SrCuF$_{4}$ (strontium copper fluoride) [I4/mcm, #140]; HSEsol; unit cell volume (Z = 4) 331.3 Å³
Rb$_{2}$LiTlF$_{6}$ (rubidium lithium thallium fluoride) [Fm$\bar{3}$m, #225]; HSE; unit cell volume (Z = 4) 630.0 Å³; volume per atom 15.75 Å³
KMnO2 [Cmcm, orthorhombic]; GGA-PBEsol; unit cell volume 279.7 Å³; number of atoms in the cell 16
SrAu$_{3}$Ge (strontium gold germanide) [P4/nmm, #129]; HSE; unit cell volume 223.6 Å³; number of formula units Z 2
As$_{5}$Lu$_{3}$O$_{12}$ [R3, #146]; r²SCAN; unit cell volume (hexagonal axes, Z = 6) 1704 Å³; volume per atom 14.20 Å³
H-phase AlCTi$_{2}$; PET-OMAD-S (machine-learned potential); unit cell volume 108.9 Å³; number of formula units Z 2; volume per atom 13.61 Å³
Cs$_{2}$PdH$_{4}$ (cesium palladium hydride) [I4/mmm, #139]; SevenNet-l3i5 (machine-learned potential); unit cell volume 371.1 Å³; number of atoms in the cell 14
SrSnSe2 [Cc]; optB86b-vdW; unit cell volume (Z = 4) 469.1 Å³; volume per atom 29.32 Å³
Na$_{2}$Cu$_{2}$HfTe$_{4}$ (sodium copper hafnium telluride) [C2/m, #12]; BEEF-vdW; unit cell volume (Z = 2) 473.9 Å³
CoNi$_{3}$Si$_{8}$ (cobalt nickel silicide) [Pm$\bar{3}$m, #221]; r²SCAN; unit cell volume 153.2 Å³; number of atoms in the cell 12; volume per atom 12.77 Å³
O$_{16}$Pb$_{7}$Si [Immm, #71]; r²SCAN; unit cell volume (Z = 2) 635.0 Å³
Ba$_{2}$TbReO$_{6}$ (barium terbium rhenium oxide) [Fm$\bar{3}$m, #225]; r²SCAN; unit cell volume 593.6 Å³; number of atoms in the cell 40; volume per atom 14.84 Å³
NbFe$_{3}$ intermetallic [R$\bar{3}$m, #166]; r²SCAN; unit cell volume (hexagonal axes, Z = 9) 478.8 Å³
Cu$_{3}$CoPt$_{2}$Ni$_{2}$ intermetallic [Pmmm, #47]; GGA-PBEsol; unit cell volume 96.16 Å³; number of formula units Z 1
Al$_{2}$As$_{2}$Ga$_{3}$InSb$_{4}$ [Cm, #8]; MACE-MPA-0 (machine-learned potential); unit cell volume (24 atoms) 689.4 Å³
ordered HgS$_{0.5}$Se$_{0.5}$ [Pmc2$_{1}$, #26]; Stillinger-Weber (force field); unit cell volume 212.6 Å³; number of atoms in the cell 8
SrMgAgAu2 [I-4m2]; r²SCAN; unit cell volume (10 atoms) 229.5 Å³
LiSc$_{2}$O$_{3}$ (lithium scandium oxide) [P$\bar{3}$m1, #164]; r²SCAN; unit cell volume (12 atoms) 125.0 Å³; volume per atom 10.42 Å³
Ga$_{4}$Br$_{7}$ (gallium bromide) [R$\bar{3}$m, #166]; DFT-LDA; unit cell volume (hexagonal axes) 1890 Å³; number of formula units Z 6; volume per atom 28.63 Å³
Li6Mg7Ni12Ta2O27 [P-3m1]; r2SCAN+U; unit cell volume (Z = 1) 495.7 Å³
Mg$_{4}$NiZn$_{3}$ intermetallic [P4/mmm, #123]; r²SCAN; unit cell volume 130.7 Å³; number of atoms in the cell 8; volume per atom 16.34 Å³
MnO$_{4}$PTl [Pna2$_{1}$, #33]; r2SCAN+U; unit cell volume 435.4 Å³; number of formula units Z 4; volume per atom 15.55 Å³
Nb2Si [I4/mcm]; r²SCAN; unit cell volume (Z = 4) 195.3 Å³
Al$_{2}$B$_{2}$GaSb$_{5}$ [R3m, #160]; optB88-vdW; unit cell volume (hexagonal axes, Z = 3) 759.4 Å³
SnMo3Se2Te6 [P3m1]; rVV10; unit cell volume 321.3 Å³; number of atoms in the cell 12
Ni5SiP [P63cm]; r²SCAN; unit cell volume (42 atoms) 450.2 Å³; volume per atom 10.72 Å³
TiNi$_{2}$Ga intermetallic [P4/mmm, #123]; GGA-PBEsol; unit cell volume (4 atoms) 50.32 Å³
langasite-type Ga$_{5}$La$_{3}$O$_{14}$Zr; r²SCAN; unit cell volume 308.4 Å³; number of formula units Z 1; volume per atom 13.41 Å³
Hf2CuGa3 [Cm]; vdW-DF-cx; unit cell volume 194.4 Å³; number of atoms in the cell 12
GaSSe [Pmna, #53]; GGA-PBEsol (remark: doubtful: it relaxed to a cell whose proportions differ from the given one's by over 8%); unit cell volume 278.3 Å³; number of formula units Z 4
Sn5C7Si4 [P3m1]; PET-OMAD-S (machine-learned potential); unit cell volume (Z = 1) 233.7 Å³; volume per atom 14.61 Å³
Ge$_{2}$Si$_{2}$TaTi [F222, #22]; r²SCAN; unit cell volume 361.2 Å³; number of atoms in the cell 24